Simulation summary

Task: estimate the r²SCAN result for Ca2YNbO6 [P21/c].
Answer: net magnetic moment per f.u. 0.00 μB

Task: estimate the r²SCAN result for CaNi6Si4 [P-6m2, No. 187].
Answer: net magnetic moment per f.u. 0.00 μB

Q: What does r2SCAN+U give for BiCuO2 [P21/m, No. 11]?
A: The net magnetic moment per f.u. is 0.00 μB.

Task: estimate the PBE result for BBeW3 [P4/nmm, No. 129].
Answer: net magnetic moment per f.u. 0.00 μB